r2SCAN+rVV10 run on KHg(CN)2Cl·H2O [Pnma] finished: averaged Cl self-IFC = 37 N/m